| Crystal | Space group | Functional | Remark | Result |
|---|---|---|---|---|
| C7H9N2NaO6 | #2 | r2SCAN+rVV10 | - | mean Bader basin volume (Na) 8.6 Å³; mean Bader basin volume (C) 8.6 Å³; mean Bader basin volume (O) 17.4 Å³; mean Bader basin volume (N) 11.0 Å³; mean Bader basin volume (H) 3.4 Å³ |
| Mg3TaRh4 | #47 | r²SCAN | - | bulk modulus 147 GPa |
| NbSi2 | Cmcm | SG4 | - | lowest optical phonon at the zone centre (negative if imaginary) 115.8 cm⁻¹ |
| BaCaCd2Ag2 | P-3m1 | PET-OMAD-S (machine-learned potential) | without LO-TO splitting | highest zone-center phonon frequency 168 cm⁻¹ |
| RbTl(HF2)2 | #97 | r2SCAN shifted to the HSE06 gap with spin–orbit coupling | - | onset of direct absorption at 1 per μm 6.04 eV; calculated onset above band gap 0.30 eV; onset of direct absorption at 10 per μm 6.14 eV; direct absorption at 589 nm 0.00 per μm; efficiency of an ideal solar cell 0.5 μm thick by direct absorption 0.0 % |
| MnTiWO6 | #163 | r2SCAN+U | - | mean spins with what they induce (Mn) 5 μB |
| Rh2PtGa2 | #164 | r²SCAN | - | interband ε2 (3 eV) 11; interband ε2 (5 eV) 6.7 |
| Mg16GaAl12 | #217 | r²SCAN | - | colour CIELAB (L*) 94; colour CIELAB (a*) 0.00; colour CIELAB (b*) 0.00; colour CIELAB (C*) 0.00 |